DFT results

According to Meep, on r2SCAN, Gd$_{4}$SiS$_{3}$ (#166) has a wire-grid polarisation extinction ratio for 193 nm light of 31.0 dB and a 193 nm transmittance as a wire-grid polarizer of 27 %.
At the Meep, on r2SCAN with the gap of HSE06 level, Sr$_{3}$MoN$_{4}$ (#15) (gap: HSE06, wavelength: 193, period: 100, width: 30, height: 240) shows a wire-grid polarisation extinction ratio for 193 nm light of 59.2 dB and a 193 nm transmittance as a wire-grid polarizer of 12 %.
According to Meep, on r2SCAN+rVV10 with the gap of HSE06, half-Heusler titanium nickel stannide (#216) has a wire-grid polarisation extinction ratio for 193 nm light of 23.2 dB and a 193 nm transmittance as a wire-grid polarizer of 31 %.
According to Meep, on r2SCAN+D4, SbTe (P-3m1) has a wire-grid polarisation extinction ratio for 193 nm light of 11.4 dB and a 193 nm transmittance as a wire-grid polarizer of 23 %.